Simulation summary

r²SCAN predicts that Lu2HfRe5Al in R-3m, no. 166 has a unit-cell volume (hexagonal axes) of 950.4 Å³ and a number of formula units Z of 6.
GGA-PBEsol gives Co3AgCu3 in Cm a unit-cell volume (14 atoms) of 165.9 Å³ and a volume per atom of 11.85 Å³.
PET-OMat-S (machine-learned potential) predicts that CdSnAs2 in R-3m has a unit-cell volume (hexagonal axes) of 281.6 Å³ and a number of formula units Z of 3.
PET-OMAD-S (machine-learned potential) gives PbSi5Ge6 in P3m1, no. 156 a unit-cell volume (12 atoms) of 272.2 Å³ and a volume per atom of 22.68 Å³.
r²SCAN predicts that La2PdCuSb2O2 in P-4m2, no. 115 has a unit-cell volume (8 atoms) of 163.5 Å³ and a volume per atom of 20.44 Å³.
HSE06+D3 predicts that TaS2H in R3m, no. 160 has a unit-cell volume (hexagonal axes, 12 atoms) of 181.4 Å³.
PET-OMat-S (machine-learned potential) gives HfZrTi2Ni4Ge4 in Pm, no. 6 a unit-cell volume of 191.8 Å³ and a number of formula units Z of 1.
HSE06 gives CaAl2Se4 in Fddd, no. 70 a unit-cell volume of 5681 Å³ and a number of atoms in the cell of 224.
PBE+D3(BJ) gives orthorhombic silicon disulfide a unit-cell volume (12 atoms) of 284.5 Å³.
r2SCAN+rVV10 predicts that K2Ag3BH4 in R3 has a unit-cell volume (hexagonal axes, 30 atoms) of 567.3 Å³ and a volume per atom of 18.91 Å³.
r2SCAN+rVV10 gives rocksalt lead(II) telluride a unit-cell volume (Z = 4) of 273.3 Å³.
r²SCAN gives Sc3Se4 in Pm-3m, no. 221 a unit-cell volume (7 atoms) of 157.6 Å³.